formula	symmetry	theory	cell volume V (hexagonal axes) [Å³]	number of formula units Z
LuGa(BO3)2	No. 148	HSE06	297.0	3